Computed values

DFT-PBE gives BaC2O4·H2O (C2/m) a density ρ of 3.30 g/cm³, an E_hull (compound itself excluded from the hull) of 61 meV per atom and a cohesion energy of 5.38 eV per atom.

DFT (r2SCAN) gives RbN₃ (C2/m) a density ρ of 2.80 g/cm³, an E_hull (compound itself excluded from the hull) of 18 meV per atom and a cohesion energy of 3.94 eV per atom. In the lab, RbN3 (I4/mcm) shows a density of 2.788 g/cm³ (293 K).

DFT (r2SCAN) gives NaAuTe (P6₃/mmc) a density ρ of 7.22 g/cm³, an E_hull (compound itself excluded from the hull) of 17 meV per atom, a cohesion energy of 2.87 eV per atom and a density of states at the Fermi level of 0.03 per eV per atom.

DFT (r2SCAN) predicts that CsCl-type LuAg has a density ρ of 10.62 g/cm³, an E_hull (compound itself excluded from the hull) of -51 meV per atom, a cohesion energy of 3.91 eV per atom and a density of states at the Fermi level of 0.53 per eV per atom.